According to LDA, V2Ga [I4/mmm] has a volume of the unit cell (6 atoms) of 79.00 Å³.

At the r²SCAN level, Fe2CoPd9 [P4/mmm] shows a conventional cell volume of 172.1 Å³ and a number of atoms in the cell of 12.

According to HSE06, C15 ZrMo2 [No. 227] has a conventional cell volume of 432.2 Å³ and a number of atoms in the cell of 24.

At the r²SCAN level, CsRb8AuO [No. 63] shows a unit-cell volume of 3058 Å³, a number of atoms in the cell of 44 and a volume per atom of 69.51 Å³.

At the r²SCAN level, V4Fe8Ga3Si [No. 221] shows a cell volume (16 atoms) of 189.8 Å³.

At the r²SCAN level, Sr3Rh4Sn4 [No. 217] shows a unit cell volume (Z = 2) of 533.5 Å³ and a volume per atom of 24.25 Å³.

According to PBEsol, AgAu [No. 166] has a conventional cell volume (hexagonal axes) of 100.7 Å³, a number of atoms in the cell of 6 and a volume per atom of 16.79 Å³.

At the PET-OMat-S (machine-learned potential) level, MgCd2HgS4 [I-42m] shows a volume of the conventional unit cell of 408.4 Å³, a number of formula units Z of 2 and a volume per atom of 25.53 Å³.

According to PBE, K2MgIrO6 [Fm-3m] has a unit cell volume of 511.6 Å³ and a number of formula units Z of 4.

According to HSE06, Cu3Zn [No. 123] has a unit-cell volume (4 atoms) of 50.07 Å³.

At the r²SCAN level, antifluorite K2PtCl6 shows a unit cell volume of 941.4 Å³, a number of atoms in the cell of 36 and a volume per atom of 26.15 Å³.

At the r²SCAN+rVV10 level, Ba2Pt2BCl2 [No. 139] shows a unit cell volume of 331.8 Å³ and a number of atoms in the cell of 14.

At the PBEsol level, CaMgSb [No. 139] shows a cell volume of 312.9 Å³ and a number of atoms in the cell of 12.

According to r²SCAN+U+rVV10, Tl2CuAsO4 [No. 4] has a unit-cell volume of 261.9 Å³ and a number of formula units Z of 2.

According to r²SCAN, CsRbNi2Cl6 [P-6m2] has a volume of the unit cell (10 atoms) of 259.5 Å³ and a volume per atom of 25.95 Å³.

According to HSE06, In7CrV8O32 [No. 12] has a unit-cell volume (Z = 2) of 1281 Å³.

At the r²SCAN level, ordered In0.5Ga0.5As0.75P0.25 [No. 160] shows a unit-cell volume (hexagonal axes, 24 atoms) of 606.7 Å³.

At the PBEsol level, Co2RuNi2Al5 [No. 99] shows a conventional cell volume (10 atoms) of 118.9 Å³.

At the r²SCAN level, Sr2Cd(BO3)2 [No. 12] shows a unit cell volume (22 atoms) of 271.9 Å³ and a volume per atom of 12.36 Å³.

According to r²SCAN, CaCu4P3 [No. 123] has a unit cell volume (Z = 1) of 117.4 Å³ and a volume per atom of 14.67 Å³.

According to r²SCAN+D4, CsAuZnSe2 [No. 67] has a unit-cell volume (Z = 4) of 573.2 Å³ and a volume per atom of 28.66 Å³.

According to r²SCAN, Ba8Cu8O19 [No. 1] has a unit cell volume of 515.2 Å³ and a number of atoms in the cell of 35.

According to r²SCAN, KAgCl2 [No. 164] has a unit cell volume (4 atoms) of 102.2 Å³.

According to r²SCAN, GdCuAl3 [No. 107] has a cell volume of 182.6 Å³ and a number of formula units Z of 2.

According to rVV10, alpha-quartz SiO2 [No. 154] has a unit cell volume (Z = 3) of 113.9 Å³.

At the PBE level, Pb3Cd3S2Se4 [No. 99] shows a cell volume V of 313.6 Å³ and a number of formula units Z of 1.

At the r²SCAN level, LaO(O2) [No. 63] shows a volume of the unit cell (Z = 4) of 215.4 Å³.

At the SevenNet-l3i5 (machine-learned potential) level, pyrochlore Lu2Zr2O7 [No. 227] shows a volume of the conventional unit cell of 1145 Å³, a number of formula units Z of 8 and a volume per atom of 13.01 Å³.

According to PBE, Zr2TiPb [No. 225] has a cell volume (16 atoms) of 350.7 Å³.

According to r²SCAN, Ta2Fe3Mn [No. 166] has a volume of the conventional unit cell (hexagonal axes, Z = 3) of 241.9 Å³.

According to PBEsol, Ti4C2PSe [No. 187] has a volume of the conventional unit cell of 101.0 Å³, a number of formula units Z of 1 and a volume per atom of 12.63 Å³.

According to PBEsol, Ir5Rh4 [No. 71] has a volume of the unit cell (18 atoms) of 248.5 Å³.